Computed values

Task: estimate the r²SCAN+rVV10 result for Sr5Bi2O2 [P4/mmm, tetragonal].
Answer: volume 28.5 Å³ per atom

Q: What does r²SCAN give for Ti3Mn [P4/mmm, tetragonal]?
A: The mean interband ε2 from 800 to 2500 nm is 44.

Q: What does r²SCAN give for LaPtIn6 [P4/mmm, tetragonal]?
A: The nearest neighbours (In–In) is 2.70 Å, the nearest neighbours (Pt–In) is 2.79 Å and the nearest neighbours (La–In) is 3.58 Å.

Task: estimate the r²SCAN+rVV10 result for amorphous C0.77Si0.17N0.06 (2.705 g/cc) (remark: a learned potential made the glass; the alloy has partly unmixed).
Answer: pressure 2.9 GPa

Q: What does r²SCAN give for Y4CoRhPd [P2/m]?
A: The density of states within about 0.4 eV of the Fermi level is 0.532 states/eV per atom, the shear modulus (Hill average) is 32.81 GPa, the Young's modulus (Hill average) is 86.97 GPa, the Poisson's ratio (Hill average) is 0.325, the longitudinal speed of sound in a polycrystal is 4.370 km/s and the transverse speed of sound in a polycrystal is 2.223 km/s.

Task: estimate the r²SCAN result for BaZnTe2O7 [Ama2, orthorhombic].
Answer: elastic constant (C11) 232 GPa, elastic constant (C12) 53.6 GPa, elastic constant (C13) 59.7 GPa, elastic constant (C22) 100 GPa, elastic constant (C23) 32.6 GPa and elastic constant (C33) 245 GPa

Task: estimate the PBEsol result for a (110) slab of WPt3Cu2 [P4/mmm, tetragonal] (film thickness 5.9 Å).
Answer: density of states within about 0.2 eV of the Fermi level 0.754 states/eV per atom

Q: What does r²SCAN give for Ti2PdZn [I4/mmm]?
A: The elastic constant (C11) is 151 GPa, the elastic constant (C12) is 120 GPa, the elastic constant (C13) is 120 GPa, the elastic constant (C33) is 191 GPa, the elastic constant (C44) is 79.4 GPa and the elastic constant (C66) is 60.6 GPa.

Task: estimate the r²SCAN+U result for Li2Fe4O3F8 [P-1, triclinic].
Answer: hole mass (at 4° from b) 1.4 m_e and hole mass (at 12° from a) 12 m_e

Task: estimate the r²SCAN result for Ba2AgZn3Sn4 [P-4m2].
Answer: states at the Fermi level per eV per atom of its element (Ba 5d) 0.26, states at the Fermi level per eV per atom of its element (Ag 4d) 0.079, states at the Fermi level per eV per atom of its element (Zn 3d) 0.009, states at the Fermi level per eV per atom of its element (Sn 5s) 0.027 and states at the Fermi level per eV per atom of its element (Sn 5p) 0.43

Task: estimate the r²SCAN result for Ag5TeO6 [C2/m, monoclinic].
Answer: plasma frequency 1.78 eV, rms Fermi velocity 2.86 ×10⁵ m/s, resistivity times mean free path 44.9 ×10⁻¹⁶ Ω m², lowest plasma frequency 0.56 eV, highest plasma frequency 2.90 eV and resistivity times mean free path along best axis 17.0 ×10⁻¹⁶ Ω m²

Q: What does r²SCAN+rVV10 give for Cs2CuCl7 [I4/mmm]?
A: The hole mass (in the ab plane) is 1.7 m_e and the hole mass (along c) is 7.0 m_e.